r2SCAN+rVV10 gives AgHf2Se4 (P2/c) a D$_{calc}$ of 7.70 g/cm³, a ΔE vs. competing phases of 34 meV per atom, a cohesive energy (E$_{coh}$) of 5.20 eV atom⁻¹ and a density of states at the Fermi level of 0.14 per eV per atom. DFT-r2SCAN predicts that Sr4Ru2CoNiSi4 (P1) has a D$_{calc}$ of 4.481 g/cm³, a mean nearest-neighbour distance of 2.602 Å, a lattice constant a of 8.094 Å, a length of lattice vector b of 8.095 Å and a c-axis lattice parameter of 9.732 Å. r2SCAN+rVV10 predicts that amorphous GeAsTeSe (atomic ratio Ge:As:Te:Se = 26:28:18:28) (remark: a learned potential made the glass) has a material density of 4.84 g/cm³. DFT-r2SCAN predicts that gold germanide (Au$_{3}$Ge) (No. 59) has a D$_{calc}$ of 14.8 g/cm³. r2SCAN+rVV10 predicts that B1 Cu3 S4 (No. 121) has a D$_{calc}$ of 4.42 g/cm³, a ΔE vs. competing phases of -17 meV per atom, a cohesive energy (E$_{coh}$) of 4.27 eV atom⁻¹ and a density of states at the Fermi level of 0.58 per eV per atom. rev-vdW-DF2 predicts that tungsten vanadium tin telluride (W$_{2}$VSnTe$_{8}$) (No. 156) has a D$_{calc}$ of 8.106 g/cm³, a mean nearest-neighbour distance of 2.814 Å, a lattice constant a of 3.617 Å, a c-axis lattice parameter of 28.17 Å and a mean Te-site bond distance (CN = 3) of 2.814 Å. DFT-r2SCAN gives holmium chromium oxide (HoCrO$_{4}$) (No. 14) a D$_{calc}$ of 6.47 g/cm³ and a ΔE vs. competing phases of 64 meV per atom. DFT-r2SCAN predicts that Rh$_{4}$Cu intermetallic (No. 87) has a D$_{calc}$ of 11.82 g/cm³, a mean nearest-neighbour distance of 2.649 Å, a lattice constant a of 5.959 Å, a c-axis lattice parameter of 3.761 Å and a mean Rh–neighbor distance (12 nearest neighbors) of 2.663 Å. DFT-PBEsol predicts that Fe$_{4}$CoPb$_{2}$ intermetallic (No. 166) has a D$_{calc}$ of 11.34 g/cm³, a mean nearest-neighbour distance of 2.490 Å, a lattice constant a of 4.187 Å, a c-axis lattice parameter of 20.16 Å and a mean Pb-site bond distance (CN = 14) of 2.925 Å. DFT-r2SCAN gives C1 Li2 Lu2 O2 (No. 166) a D$_{calc}$ of 8.34 g/cm³, a ΔE vs. competing phases of 25 meV per atom and a cohesive energy (E$_{coh}$) of 5.56 eV atom⁻¹. r2SCAN+rVV10 gives amorphous Hf$_{22.7}$Ta$_{5.2}$Si$_{4.5}$O$_{67.5}$ (remark: a learned potential made the glass) a material density of 8.24 g/cm³. DFT-r2SCAN gives Mg5 S1 Se3 Te1 (No. 166) a D$_{calc}$ of 4.09 g/cm³, a ΔE vs. competing phases of 57 meV per atom and a cohesive energy (E$_{coh}$) of 3.51 eV atom⁻¹. DFT-r2SCAN gives LuZr$_{4}$ intermetallic (No. 87) a D$_{calc}$ of 7.420 g/cm³, a mean nearest-neighbour distance of 3.201 Å, a lattice constant a of 7.283 Å, a c-axis lattice parameter of 4.555 Å and a mean Lu-site bond distance (CN = 12) of 3.257 Å. DFT-r2SCAN predicts that scandium zirconium nitride (Sc$_{4}$ZrN$_{2}$) (No. 36) has a D$_{calc}$ of 4.18 g/cm³, a ΔE vs. competing phases of 137 meV per atom, a cohesive energy (E$_{coh}$) of 5.61 eV atom⁻¹ and a density of states at the Fermi level of 0.54 per eV per atom. DFT-r2SCAN gives Mo1 N5 Nb1 Si2 (No. 156) a D$_{calc}$ of 5.46 g/cm³, a ΔE vs. competing phases of 174 meV per atom, a cohesive energy (E$_{coh}$) of 6.02 eV atom⁻¹ and a density of states at the Fermi level of 0.15 per eV per atom. DFT-r2SCAN predicts that La2CuIn7 (P4mm) has a D$_{calc}$ of 7.37 g/cm³.